Simulation summary

crystal; symmetry; case; method; remark; result
ordered Ba2.5Sr2.5Bi3; Amm2, orthorhombic; -; r²SCAN+rVV10; -; "shear modulus G 19.4 GPa; Young's modulus of elasticity 47.5 GPa; Poisson's ratio ν 0.22; mass per unit volume 6.05 g cm⁻³; bulk modulus B 27.8 GPa; universal anisotropy 0.35"
Cu2BeGeTe4; I-4, tetragonal; -; r²SCAN+rVV10; -; "r2SCAN phonon thermal conductivity in the a direction at 300 K from Boltzmann transport theory 13.00 W/(m·K); phonon thermal conductivity along b at 300 K from r²SCAN Boltzmann transport calculations 13.00 W/(m·K); lattice thermal conductivity along the c axis at 300 K (BTE, r2SCAN) 11.99 W/(m·K); Λ_50 at 300 K (phonon BTE, r2SCAN) 164.7 nm; Tr(κ_L)/3 of the isotopically pure material at 300 K (BTE, r2SCAN functional) 13.06 W/(m·K); four-phonon contribution to the total scattering rate of heat-carrying phonons at 300 K (BTE, r2SCAN) 13.0 %"
K2Se3 (010)/BaMoO4 (112) heterojunction; -; -; r²SCAN+rVV10 with HSE06 band edges; -; "valence band offset E_v(film) − E_v(substrate) 3.09 eV; conduction band offset E_c(film) − E_c(substrate) -0.949 eV"
ordered Mg0.25Cd0.75Te; P-43m, cubic; hole transport; HSE06 with spin–orbit coupling; -; "S (900 K, doping 1e+18 cm⁻³) 639 uV/K; S (900 K, doping 1e+19 cm⁻³) 441 uV/K; S (900 K, doping 1e+20 cm⁻³) 250 uV/K; S (900 K, doping 1e+21 cm⁻³) 99 uV/K"
full-Heusler MnCo2Al; -; -; r²SCAN; -; "DOS near E_F (about ±0.4 eV) 0.743 states/eV per atom; degree of spin polarisation around E_F 24.92 %; largest local magnetic moment (spin contribution) 2.918 μ_B"
glassy Si-Al-La-O (cation ratio Si:Al:La = 66:22:12); -; -; r²SCAN+rVV10; a learned potential made the glass; "mass density ρ_m 3.036 g cm⁻³; Young's modulus of elasticity 75.995 GPa; ⟨CN_cation⟩ 4.325; average bond length 1.818 Å; formation energy -3.116 eV per atom"
Zr4Al; I4/m, tetragonal; -; r²SCAN; -; "unscreened Drude plasma energy 3.46 eV; smallest eigenvalue of the unscreened plasma frequency tensor 3.31 eV; first (lowest) plasmon energy 15.87 eV; plasmonic quality factor −ε_1/ε_2 at 633 nm 0.12; solar absorptance α_s (opaque) 37 %; daylight transmission at 10 nm thickness 18 %"
Cu2InGaTe4; I-42m, tetragonal; temp. 600 K; r²SCAN+rVV10; -; "median mean free path (MFP) of heat-conducting phonons 63 nm; median v_g of heat-carrying phonons 2.0 km/s; median heat-carrier lifetime 34 ps"
Y2Ni5B4; C2/m, monoclinic; -; r²SCAN; -; "ħω_p 3.05 eV; v_F,rms 3.13 ×10⁵ m/s; interconnect figure of merit ρλ 18.1 ×10⁻¹⁶ Ω m²; lowest Drude plasma frequency 2.53 eV; ħω_p (max) 3.75 eV; product of bulk resistivity and mean free path (ρ_0λ) along the optimal axis 12.1 ×10⁻¹⁶ Ω m²"
Ag3In; P63/mmc; on the lattice of Pd3In; r²SCAN+rVV10; -; DOS near E_F (about ±0.2 eV) 0.256 states/eV per atom
CsPb(BF4)Cl2; P-4m2, tetragonal; -; r²SCAN shifted to the HSE06 gap; -; "direct optical absorption onset E_onset at 1 μm⁻¹ 4.61 eV; calculated onset energy in excess of the band gap E_g 0.16 eV; direct optical absorption onset E_onset at 10 μm⁻¹ 4.62 eV; absorption coefficient at 589 nm from direct transitions 0.00 per μm; theoretical maximum power conversion efficiency of a 0.5 μm thick solar cell from direct absorption 0.0 %"
monoclinic ZrO2; P21/c, monoclinic; N-vacancy pair (N_{O}–V_{O}); r²SCAN; N_O–v_O(+6) may not be converged; transition level (4+/6+) above E_v 0.47 eV
CuRuI6; C2/m, monoclinic; -; r²SCAN+U+rVV10; -; "orbital-resolved DOS at E_F for Cu 3d (eV⁻¹ per Cu atom) 0.42; orbital-resolved DOS at E_F for Ru 4d (eV⁻¹ per Ru atom) 1.63; orbital-resolved DOS at E_F for I 5p (eV⁻¹ per I atom) 0.61"
irarsite (IrAsS); P213; electrons; r²SCAN with spin–orbit coupling; -; "S (300 K, doping 1e+18 cm⁻³) -433 uV/K; S (300 K, doping 1e+19 cm⁻³) -240 uV/K; S (300 K, doping 1e+20 cm⁻³) -89 uV/K; S (300 K, doping 1e+21 cm⁻³) -75 uV/K"
AgCu2TaTe4; P-42m, tetragonal; -; r²SCAN; -; "mass per unit volume 6.72 g cm⁻³; decomposition energy (negative if stable) -5 meV per atom; cohesive energy per atom 3.78 eV per atom"
tetragonal SrHfO3; I4/mcm; Sr vacancy, in the growth that favours it most; r²SCAN with HSE06 band edges; The perfect crystal gains by a distortion that a defect or a carrier set off in another calculation, so it is probably unstable at 0 K, and these numbers are for the undistorted form; energy of defect formation with the Fermi level at the gap centre -0.28 eV
CuPd2Al4; Cmmm, orthorhombic; -; PBEsol; -; "lowest zone-centre optic mode frequency (negative when imaginary) 104.0 1/cm; λ 0.324; conduction-electron mean free path at 300 K 14.08 nm"
elpasolite Cs2AgBiCl6; -; -; PBEsol; -; "average high-frequency dielectric constant 4.462; n_∞ (orientational average) 2.112; optical birefringence (extraordinary minus ordinary) 0.000"
ordered In0.8Ga0.2Sb; Imm2, orthorhombic; -; r²SCAN; -; E_form -0.23 eV per atom
TlH2PO3; Pna21; -; r²SCAN; -; "electron density-of-states effective mass 0.85 m_0; CB effective density of states at 300 K 2e+19 cm⁻³; ΔE to next CB 0.51 eV; valence-band hole effective mass 2.8 m_0; m*_DOS,h 4.6 m_0; valence-band effective DOS at 300 K 2.5e+20 cm⁻³"
YAu2ZnAl; I-4m2; -; r²SCAN; -; "ε′(633 nm) -9.0; imaginary dielectric function ε_2(633 nm) 6.8"
Sn2Ge2SSeTe2; R3m, rhombohedral; -; PET-OMat-S (machine-learned potential); -; average volume per atom 27.6 Å^3/atom
CoMnVS4; Cm; -; optB88-vdW; doubtful: it includes the strain energy of another functional's geometry; E_form -0.85 eV per atom
Li3NpSn2S6; C2/m, monoclinic; -; r²SCAN; -; "electron occupation of the 3p subshell per sulfur atom 4.7; barycentre of the filled part of the S 3p band referenced to the Fermi energy -3.09 eV"
Sc2Co3Pt; P63/mmc, hexagonal; neutral Sc on the Co site, 36-site supercell, all Δμ = 0 relative to the elemental phases; PET-OMat-S (machine-learned potential); -; formation energy E_f 0.56 eV
KCa2ReN4; Pmn21; -; r²SCAN; -; "average net Bader charge per K atom 0.79 e; average net Bader charge per Ca atom 1.52 e; average net Bader charge per Re atom 2.26 e; average net Bader charge per N atom -1.52 e"
Zr3V3C; Fd-3m, cubic; -; r²SCAN; -; "shear modulus G 53 GPa; Young's modulus of elasticity 137 GPa"
Sc2Mn3RuSi4; C222; -; PBEsol; doubtful: it relaxed to a cell whose proportions differ from the given one's by over 8%; "mixing energy relative to ScMn2Si2 and ScRu2Si2 in the I4/mmm structure 21.44 meV per atom; ν (Hill average) 0.329; polycrystalline longitudinal sound velocity 6.676 km/s; speed of sound (shear waves, polycrystal) 3.371 km/s; Debye temperature (elastic) 461.1 K"
C5H5AgClN5O4; P-1, triclinic; -; r²SCAN+rVV10; -; calculated band gap 3.33 eV
hexagonal La2O3; P-3m1; N on O's site next to a vacancy of La; PBE0; "the host may rearrange around N_O–v_La(0); the host may rearrange around N_O(+3); N_O(+3) may not be converged"; pair binding energy (> 0 is attractive) for N_{O}^{3+} + V_{La}^{3-} -> (N_{O}–V_{La})^{0} 2.75 eV
CoIn2Cu2; Fmmm; -; PBEsol; -; "DOS near E_F (about ±0.4 eV) 0.857 states/eV per atom; degree of spin polarisation around E_F -54.70 %; largest local magnetic moment (spin contribution) 1.310 μ_B"
TlAgCu2Br4; I222, orthorhombic; -; r²SCAN+rVV10; -; average volume per atom 27.3 Å^3/atom